Simulation summary

1. Ge1 Hf1 Te1 (P4/nmm): HSE06 + spin-orbit coupling Seebeck coefficient S_a of the undoped material at 300 K -2 μV K⁻¹, Seebeck coefficient S_a of the undoped material at 900 K 0 μV K⁻¹, undoped c-axis Seebeck coefficient at 600 K -20 μV K⁻¹, undoped c-axis Seebeck coefficient at 900 K -26 μV K⁻¹
2. Au9 Bi1 Ca2 (R-3m): r2SCAN ρλ along the worst axis 29.8 ×10⁻¹⁶ Ω m²